DFT results

Task: estimate the DFT (r2SCAN) result for monoclinic In3Ta2Zr4N3 (#15).
Answer: plasma frequency ωp 3.18 eV, Fermi-surface rms average of vF 4.06 ×10⁵ m/s, product of resistivity and mean free path 21.5 ×10⁻¹⁶ Ω m², minimum unscreened plasma frequency 2.09 eV, maximum Drude plasma frequency 3.67 eV and best-axis ρλ 16.7 ×10⁻¹⁶ Ω m²

Q: What does DFT-PBEsol give for a neutral titanium vacancy defect (Vac_Ti) in monoclinic Zn9Ti2La (#12) (36-site supercell, all Δμ = 0 relative to the elemental phases)?
A: The formation energy is 2.24 eV.

Task: estimate the r²SCAN+rVV10 result for CaSn3S4 (Pm).
Answer: B/G 2.08, longitudinal speed of sound 3.99 km s⁻¹, transverse sound velocity 2.16 km s⁻¹, average sound velocity 2.41 km s⁻¹, T_Debye 249 K and minimum lattice thermal conductivity 0.56 W/m·K

Q: What does PET-OMat-S (machine-learned potential) give for Cd4CoCu3 (P4/mmm)?
A: The volume per atom is 16.1 Å³/atom.

Q: What does r²SCAN + SOC give for tetragonal GaPtRhFe (#119)?
A: The MAE per unit volume is -5.81 MJ/m³, the magnetic anisotropy ΔE is -2.0 meV per magnetic atom and the spin magnetization is 0.86 T.

Task: estimate the HSE06 + SOC result for holes in the valence band of monoclinic TiNaRbO3 (#15).
Answer: Seebeck coefficient α for a doping density of 1e+18/cm³ at 900 K 880 μV/K, Seebeck coefficient α for a doping density of 1e+19/cm³ at 900 K 682 μV/K, Seebeck coefficient α for a doping density of 1e+20/cm³ at 900 K 483 μV/K and Seebeck coefficient α for a doping density of 1e+21/cm³ at 900 K 287 μV/K

Task: estimate the DFT (r2SCAN) result for Mg3IrIn3 (P63/mmc).
Answer: 5d orbital population per Ir atom (occupied states) 8.5, centre of gravity of the occupied Ir 5d states with respect to the Fermi energy -2.71 eV, 5s orbital population per In atom (occupied states) 1.3, centre of gravity of the occupied In 5s states with respect to the Fermi energy -5.58 eV, 5p orbital population per In atom (occupied states) 2.4 and centre of gravity of the occupied In 5p states with respect to the Fermi energy -3.20 eV

Q: What does DFT (r2SCAN) give for a (110)-oriented alpha-UNa2O4 surface (Na-terminated, with O beneath, from the bulk band edges)?
A: The valence band maximum below the vacuum level is 5.00 eV.

Q: What does hybrid DFT (HSE06) give for Sm3ReO7 (Amm2) (remark: 4f levels left out)?
A: The computed band gap Eg is 1.74 eV.

Q: What does r²SCAN+DMFT at 600 K give for trigonal AlMo2B3O9 (#147)?
A: The magnetic-ion contribution to the states at the poorer edge of the DMFT gap (0 if there is no gap or a wide band sets it) is 82 %.

Task: estimate the DFT (r2SCAN) result for rhombohedral IrPbK3O6 (#167).
Answer: me* (DOS) 14 mₑ, effective DOS Nc (T = 300 K) 1.3e+21 per cm³, energy offset of the next same-spin conduction band 0.00 eV, effective mass (holes) 0.66 mₑ, valence-band density-of-states effective mass 3.2 mₑ and valence band effective density of states Nv at room temperature 1.4e+20 per cm³

Task: estimate the HSE06 + SOC result for CB electrons in roquesite (InCuS2).
Answer: peak relaxation-time-normalized power factor at room temperature 1.5 ×10¹⁰ W/(m K² s), peak relaxation-time-normalized power factor at 600 K 4.1 ×10¹⁰ W/(m K² s) and peak relaxation-time-normalized power factor at 900 K 7.3 ×10¹⁰ W/(m K² s)

Task: estimate the r²SCAN+DMFT at 600 K with a fixed double counting result for hexagonal Nb4TiSe8 (#194) (double counting: fixed, bands: r2scan, kelvin: 600).
Answer: magnetic-ion contribution to the states at the poorer edge of the DMFT gap (0 if there is no gap or a wide band sets it) 0.00 %

Q: What does r²SCAN+U give for triclinic V2O3F3 (#1)?
A: The average partial charge on vanadium by Bader partitioning is 2.35 e, the average partial charge on oxygen by Bader partitioning is -0.87 e and the average partial charge on fluorine by Bader partitioning is -0.70 e.

Q: What does hybrid DFT (HSE06) give for a (100)-oriented monoclinic MoCaO3 surface (#14) (O-terminated, with Mo and O beneath, from the bulk band edges)?
A: The surface electron affinity (EA) is 2.85 eV.

Task: estimate the DFT (r2SCAN) result for rhombohedral SnZn12Au6 (#166).
Answer: ⟨V_Bader⟩(Au) 22.2 Å^3, ⟨V_Bader⟩(Zn) 14.0 Å^3 and ⟨V_Bader⟩(Sn) 27.9 Å^3

Task: estimate the DFT (r2SCAN) result for tetragonal Sn4GaNi3Y2 (#115).
Answer: CIELAB lightness L* 76, CIELAB a* (+ red, − green) 2, b* 4 and chroma C* 4

Task: estimate the PET-OMat-S (machine-learned potential) result for monoclinic Hg4Mg2Se5S (#8).
Answer: E_form -0.54 eV/atom

Task: estimate the DFT (r2SCAN) result for orthorhombic IrCoMg4La2 (#38).
Answer: 5d orbital population per La atom (occupied states) 2.8, centre of gravity of the occupied La 5d states with respect to the Fermi energy -1.93 eV, 4f orbital population per La atom (occupied states) 0.2, centre of gravity of the occupied La 4f states with respect to the Fermi energy -1.42 eV, 3d orbital population per Co atom (occupied states) 7.9 and centre of gravity of the occupied Co 3d states with respect to the Fermi energy -2.14 eV

Q: What does r²SCAN+U give for orthorhombic NiTeO3 (#62)?
A: The volume per atom is 11.7 Å³/atom.

Task: estimate the DFT (r2SCAN) result for the (102) surface of In2SiTe (I-42d).
Answer: γ_surf 0.57 J m⁻²

Q: What does DFT-PBEsol give for orthorhombic Li2NaSb (#38) (remark: without LO-TO splitting)?
A: The highest phonon wavenumber at q = 0 (without LO–TO splitting) is 402 cm⁻¹.

Q: What does DFT-PBEsol give for monoclinic NiCuPt10 (#10)?
A: The E_form is 0.01 eV/atom.

Q: What does DFT (r2SCAN) give for trigonal CaGeSeO6 (#163) (T = 600 K)?
A: The lattice contribution to the thermal conductivity along a within one grain of size 100 nm is 6.2 W/m·K, the intragranular κ_lat along the b axis (grain size 100 nm) is 6.2 W/m·K and the intragranular κ_lat along the c axis (grain size 100 nm) is 2.5 W/m·K.